Computed values

r2SCAN run on ThSc₄Mg₃ (space group P4/mmm, #123) finished: bare intraband plasma frequency ħω_p = 3.19 eV, lowest bare plasma energy over all polarisations = 2.85 eV, lowest plasmon frequency = 12.40 eV, Q_LSP (−ε′/ε″) at 633 nm = 0.28, solar-weighted absorptance of an optically thick sample = 36 %, visible light transmittance of a 10 nm film = 22 %
r2SCAN run on Co5Si (space group P4/mmm) finished: bare intraband plasma frequency ħω_p = 5.61 eV, lowest bare plasma energy over all polarisations = 5.17 eV, lowest plasmon frequency = 18.52 eV, Q_LSP (−ε′/ε″) at 633 nm = 0.20, solar-weighted absorptance of an optically thick sample = 36 %, visible light transmittance of a 10 nm film = 22 %
r2SCAN run on Pd3InBi2 (space group Cmcm) finished: bare intraband plasma frequency ħω_p = 4.71 eV, lowest bare plasma energy over all polarisations = 4.64 eV, lowest plasmon frequency = 11.12 eV, Q_LSP (−ε′/ε″) at 633 nm = 1.0, solar-weighted absorptance of an optically thick sample = 28 %, visible light transmittance of a 10 nm film = 30 %
r2SCAN run on TaPd₂Cu₂ (space group C2/m, #12) finished: bare intraband plasma frequency ħω_p = 3.76 eV, lowest bare plasma energy over all polarisations = 2.55 eV, lowest plasmon frequency = 12.81 eV, solar-weighted absorptance of an optically thick sample = 44 %, visible light transmittance of a 10 nm film = 19 %, width of the hyperbolic frequency range = 0.00 eV
r2SCAN run on PrRu₂B₂ (space group Fddd, #70) finished: bare intraband plasma frequency ħω_p = 2.88 eV, lowest bare plasma energy over all polarisations = 2.18 eV, solar-weighted absorptance of an optically thick sample = 48 %, visible light transmittance of a 10 nm film = 23 %, average imaginary part of the interband relative permittivity (800–2500 nm) = 26
r2SCAN run on Sc₃TiRu₄ (space group R-3m, #166) finished: bare intraband plasma frequency ħω_p = 6.38 eV, lowest plasmon frequency = 11.21 eV, solar-weighted absorptance of an optically thick sample = 42 %, visible light transmittance of a 10 nm film = 23 %, width of the hyperbolic frequency range = 0.00 eV, average imaginary part of the interband relative permittivity (800–2500 nm) = 11
r2SCAN run on LaRhPdGa₂ (space group I-4m2, #119) finished: bare intraband plasma frequency ħω_p = 4.54 eV, lowest bare plasma energy over all polarisations = 3.66 eV, lowest plasmon frequency = 12.65 eV, Q_LSP (−ε′/ε″) at 633 nm = 0.32, solar-weighted absorptance of an optically thick sample = 39 %, visible light transmittance of a 10 nm film = 31 %
r2SCAN run on AgTeSe₂ (space group I4mm, #107) finished: bare intraband plasma frequency ħω_p = 5.95 eV, lowest bare plasma energy over all polarisations = 0.49 eV, lowest plasmon frequency = 16.50 eV, Q_LSP (−ε′/ε″) at 633 nm = 0.03, solar-weighted absorptance of an optically thick sample = 25 %, visible light transmittance of a 10 nm film = 17 %
r2SCAN run on Ca2Ag3Al4Sn (space group P-4m2) finished: bare intraband plasma frequency ħω_p = 5.12 eV, lowest bare plasma energy over all polarisations = 4.26 eV, lowest plasmon frequency = 12.34 eV, solar-weighted absorptance of an optically thick sample = 37 %, visible light transmittance of a 10 nm film = 22 %, width of the hyperbolic frequency range = 0.00 eV
r2SCAN run on SrNbO3 (space group Cmcm) finished: bare intraband plasma frequency ħω_p = 3.64 eV, lowest bare plasma energy over all polarisations = 0.81 eV, lowest plasmon frequency = 2.48 eV, onset of interband transitions = 3.95 eV, extent of the optically clear region above the plasmon energy = 1.47 eV, solar-weighted absorptance of an optically thick sample = 56 %
r2SCAN run on BaAg₂In₂ (space group C2/c, #15) finished: bare intraband plasma frequency ħω_p = 3.73 eV, lowest bare plasma energy over all polarisations = 3.51 eV, lowest plasmon frequency = 8.99 eV, Q_LSP (−ε′/ε″) at 633 nm = 0.61, solar-weighted absorptance of an optically thick sample = 36 %, visible light transmittance of a 10 nm film = 35 %
r2SCAN run on YPt₃Si (space group P4mm, #99) finished: bare intraband plasma frequency ħω_p = 4.97 eV, lowest bare plasma energy over all polarisations = 4.52 eV, lowest plasmon frequency = 8.28 eV, Q_LSP (−ε′/ε″) at 633 nm = 0.36, solar-weighted absorptance of an optically thick sample = 39 %, visible light transmittance of a 10 nm film = 24 %
r2SCAN run on Pd₁₂Ag₃Al (space group P4/mmm, #123) finished: bare intraband plasma frequency ħω_p = 5.43 eV, lowest bare plasma energy over all polarisations = 5.37 eV, Q_LSP (−ε′/ε″) at 633 nm = 0.63, solar-weighted absorptance of an optically thick sample = 30 %, visible light transmittance of a 10 nm film = 26 %, width of the hyperbolic frequency range = 0.00 eV
r2SCAN run on Ga₅Sn (space group Cmmm, #65) finished: bare intraband plasma frequency ħω_p = 10.92 eV, lowest bare plasma energy over all polarisations = 10.74 eV, lowest plasmon frequency = 13.55 eV, Q_LSP (−ε′/ε″) at 633 nm = 1.9, solar-weighted absorptance of an optically thick sample = 10 %, visible light transmittance of a 10 nm film = 8 %
r2SCAN run on Sc₃WRu₄ (space group R-3m, #166) finished: bare intraband plasma frequency ħω_p = 4.66 eV, lowest plasmon frequency = 11.41 eV, solar-weighted absorptance of an optically thick sample = 44 %, visible light transmittance of a 10 nm film = 16 %, width of the hyperbolic frequency range = 0.00 eV, average imaginary part of the interband relative permittivity (800–2500 nm) = 21
r²SCAN+rVV10 run on Y₃SnSe₂ (space group Immm, #71) finished: bare intraband plasma frequency ħω_p = 3.86 eV, lowest bare plasma energy over all polarisations = 3.69 eV, lowest plasmon frequency = 15.82 eV, solar-weighted absorptance of an optically thick sample = 60 %, visible light transmittance of a 10 nm film = 42 %, width of the hyperbolic frequency range = 0.00 eV
r2SCAN run on ScRhIrZn (space group Pmmm) finished: bare intraband plasma frequency ħω_p = 5.48 eV, lowest bare plasma energy over all polarisations = 5.10 eV, lowest plasmon frequency = 13.08 eV, solar-weighted absorptance of an optically thick sample = 44 %, visible light transmittance of a 10 nm film = 23 %, width of the hyperbolic frequency range = 0.00 eV
r2SCAN run on LaIrAs₂ (space group Cmcm, #63) finished: bare intraband plasma frequency ħω_p = 4.16 eV, lowest bare plasma energy over all polarisations = 2.51 eV, lowest plasmon frequency = 15.37 eV, solar-weighted absorptance of an optically thick sample = 48 %, visible light transmittance of a 10 nm film = 29 %, width of the hyperbolic frequency range = 0.00 eV
r2SCAN run on Yb₂In (space group Pnma, #62) finished: bare intraband plasma frequency ħω_p = 1.70 eV, lowest bare plasma energy over all polarisations = 1.46 eV, lowest plasmon frequency = 11.48 eV, Q_LSP (−ε′/ε″) at 633 nm = 0.24, solar-weighted absorptance of an optically thick sample = 42 %, visible light transmittance of a 10 nm film = 28 %
r2SCAN run on La3Pt8Sn (space group R3m) finished: bare intraband plasma frequency ħω_p = 2.68 eV, lowest bare plasma energy over all polarisations = 2.33 eV, lowest plasmon frequency = 12.53 eV, solar-weighted absorptance of an optically thick sample = 44 %, visible light transmittance of a 10 nm film = 18 %, width of the hyperbolic frequency range = 0.00 eV
r2SCAN run on LaCo₂GeP (space group I4mm, #107) finished: bare intraband plasma frequency ħω_p = 4.00 eV, lowest bare plasma energy over all polarisations = 3.56 eV, lowest plasmon frequency = 15.77 eV, solar-weighted absorptance of an optically thick sample = 51 %, visible light transmittance of a 10 nm film = 35 %, width of the hyperbolic frequency range = 0.00 eV
r2SCAN run on Hf₃Pt₂Si₃ (space group Cmcm, #63) finished: bare intraband plasma frequency ħω_p = 3.41 eV, lowest bare plasma energy over all polarisations = 2.91 eV, lowest plasmon frequency = 19.47 eV, solar-weighted absorptance of an optically thick sample = 49 %, visible light transmittance of a 10 nm film = 25 %, width of the hyperbolic frequency range = 0.00 eV
r2SCAN run on Sc3AgC (space group I4/mcm) finished: bare intraband plasma frequency ħω_p = 2.38 eV, lowest plasmon frequency = 13.10 eV, solar-weighted absorptance of an optically thick sample = 55 %, visible light transmittance of a 10 nm film = 25 %, width of the hyperbolic frequency range = 0.00 eV, average imaginary part of the interband relative permittivity (800–2500 nm) = 15
r2SCAN run on YbCdPb (space group P-62m, #189) finished: bare intraband plasma frequency ħω_p = 1.79 eV, lowest bare plasma energy over all polarisations = 1.72 eV, lowest plasmon frequency = 11.41 eV, solar-weighted absorptance of an optically thick sample = 42 %, visible light transmittance of a 10 nm film = 15 %, width of the hyperbolic frequency range = 0.00 eV
r2SCAN run on ScNiSb (space group P6₃/mmc, #194) finished: bare intraband plasma frequency ħω_p = 3.28 eV, lowest bare plasma energy over all polarisations = 3.05 eV, lowest plasmon frequency = 16.13 eV, solar-weighted absorptance of an optically thick sample = 51 %, visible light transmittance of a 10 nm film = 31 %, width of the hyperbolic frequency range = 0.00 eV
r²SCAN+rVV10 run on La₄BiTe₂S (space group P2/m, #10) finished: bare intraband plasma frequency ħω_p = 2.76 eV, lowest bare plasma energy over all polarisations = 2.38 eV, lowest plasmon frequency = 10.95 eV, solar-weighted absorptance of an optically thick sample = 61 %, visible light transmittance of a 10 nm film = 59 %, width of the hyperbolic frequency range = 0.00 eV
r2SCAN run on ordered SrIn₀.₅Ga₁.₅Al₂ (space group P-4m2, #115) finished: bare intraband plasma frequency ħω_p = 4.24 eV, lowest bare plasma energy over all polarisations = 1.67 eV, lowest plasmon frequency = 12.63 eV, solar-weighted absorptance of an optically thick sample = 40 %, visible light transmittance of a 10 nm film = 15 %, width of the hyperbolic frequency range = 0.16 eV
r²SCAN+rVV10 run on La₅Sb₂NSe (space group P4/mmm, #123) finished: bare intraband plasma frequency ħω_p = 2.93 eV, lowest bare plasma energy over all polarisations = 1.79 eV, lowest plasmon frequency = 11.17 eV, solar-weighted absorptance of an optically thick sample = 57 %, visible light transmittance of a 10 nm film = 54 %, width of the hyperbolic frequency range = 0.00 eV
r2SCAN run on Y₂Ir₃CuGe₄ (space group P-4m2, #115) finished: bare intraband plasma frequency ħω_p = 4.22 eV, lowest bare plasma energy over all polarisations = 2.36 eV, lowest plasmon frequency = 18.37 eV, Q_LSP (−ε′/ε″) at 633 nm = 0.57, solar-weighted absorptance of an optically thick sample = 40 %, visible light transmittance of a 10 nm film = 41 %
r²SCAN+rVV10 run on Ba₂IrSbN (space group P4/mmm, #123) finished: bare intraband plasma frequency ħω_p = 4.15 eV, lowest bare plasma energy over all polarisations = 1.32 eV, lowest plasmon frequency = 10.55 eV, solar-weighted absorptance of an optically thick sample = 52 %, width of the hyperbolic frequency range = 0.73 eV
r2SCAN run on Sr₂Pt₂In (space group C2/c, #15) finished: bare intraband plasma frequency ħω_p = 2.41 eV, lowest bare plasma energy over all polarisations = 2.01 eV, lowest plasmon frequency = 10.44 eV, Q_LSP (−ε′/ε″) at 633 nm = 0.17, solar-weighted absorptance of an optically thick sample = 44 %, visible light transmittance of a 10 nm film = 31 %
r2SCAN run on LaYNi (space group P2₁/m, #11) finished: bare intraband plasma frequency ħω_p = 2.64 eV, lowest bare plasma energy over all polarisations = 2.24 eV, lowest plasmon frequency = 11.83 eV, Q_LSP (−ε′/ε″) at 633 nm = 0.07, solar-weighted absorptance of an optically thick sample = 43 %, visible light transmittance of a 10 nm film = 27 %